compound & symmetry & functional & cell volume (6 atoms) [Å³] \\
\hline
CaZnGe & P6_3/mmc, no. 194 & SevenNet-0 (machine-learned potential) & 132.4 \\